| Formula | Symmetry | Theory | Result |
|---|---|---|---|
| europium boride (EuB<sub>6</sub>) | Pm-3m | DFT-PBE | unit-cell volume 71.75 Å³; number of atoms in the cell 7 |
| barium thorium nitride (Ba<sub>2</sub>ThN<sub>2</sub>) | P-3m1 | r²SCAN+rVV10 | unit cell volume 130.0 Å³; number of atoms in the cell 5 |
| Tl<sub>3</sub>TiAs<sub>3</sub>O<sub>12</sub> | P2<sub>1</sub>3 | DFT (r2SCAN) | volume of the conventional unit cell 1138 Å³; number of formula units Z 4 |
| Nb<sub>2</sub>Hf<sub>2</sub>CN<sub>2</sub> | Imm2 | DFT (r2SCAN) | unit cell volume 180.0 Å³; number of atoms in the cell 14 |
| MgTaIrZn | F-43m | hybrid DFT (HSE06) | unit cell volume (16 atoms) 248.2 Å³; volume per atom 15.51 Å³ |
| InRhF6 | R-3 | r²SCAN+U | volume of the conventional unit cell (hexagonal axes) 313.4 Å³; number of formula units Z 3 |
| ZnBa<sub>2</sub>TeO<sub>6</sub> | Fm-3m | DFT-PBEsol | unit cell volume (Z = 4) 533.7 Å³ |
| Zr-Fe-Rh compound Zr<sub>3</sub>Fe<sub>2</sub>Rh | P4/mmm | DFT (r2SCAN) | volume of the conventional unit cell (6 atoms) 100.9 Å³ |
| Sr4Ga(CN2)N3 | P21/c | DFT (r2SCAN) | volume of the conventional unit cell (Z = 4) 738.3 Å³ |
| WGeSi | Fmm2 | r²SCAN+rVV10 | conventional cell volume 508.8 Å³; number of formula units Z 12 |
| Ti-Cu compound Ti<sub>2</sub>Cu<sub>3</sub> | P4/nmm | DFT-PBEsol | unit cell volume 133.0 Å³; number of formula units Z 2 |
| 1T-HfTe<sub>2</sub> | - | optB88-vdW | unit cell volume (Z = 1) 92.85 Å³ |
| silver aluminum gallium telluride (Ag<sub>4</sub>AlGa<sub>3</sub>Te<sub>8</sub>) | Cm | DFT (r2SCAN) | volume of the unit cell 992.9 Å³; number of formula units Z 2 |
| Fe | P6/mmm | PET-OMat-S (machine-learned potential) | volume of the unit cell (3 atoms) 32.12 Å³ |
| Ta-Nb-Co-Al compound TaNbCo<sub>6</sub>Al<sub>4</sub> | I4/mmm | TM | cell volume V 289.4 Å³; number of formula units Z 2; volume per atom 12.06 Å³ |
| mercury calcium germanide (Hg<sub>2</sub>CaGe) | Fm-3m | DFT-PBEsol | unit cell volume 357.2 Å³; number of atoms in the cell 16 |
| TlPb2BiTe4 | P4/mmm | DFT (r2SCAN) | cell volume 274.3 Å³; number of formula units Z 1; volume per atom 34.29 Å³ |
| InSBr | C2/m | BEEF-vdW | volume of the conventional unit cell 386.9 Å³; number of formula units Z 4 |
| GeSnO<sub>4</sub> | Pmmm | DFT-PBEsol | unit cell volume 130.7 Å³; number of formula units Z 2 |
| anatase (TiO<sub>2</sub>) | - | DFT (LDA) | volume of the unit cell (Z = 4) 132.9 Å³ |
| LiNaSi<sub>3</sub>O<sub>7</sub> | Pca2<sub>1</sub> | DFT (r2SCAN) | unit-cell volume (48 atoms) 609.1 Å³ |
| zirconium cobalt silicide (ZrCo<sub>2</sub>Si<sub>2</sub>) | I4/mmm | PET-OMat-S (machine-learned potential) | conventional cell volume 135.6 Å³; number of formula units Z 2 |
| V-Co compound V<sub>2</sub>Co | I4/mcm | MS-B86bl | unit cell volume 149.5 Å³; number of formula units Z 4 |
| Ru2CeGe2 | #139 | DFT (r2SCAN) | cell volume (Z = 2) 182.5 Å³ |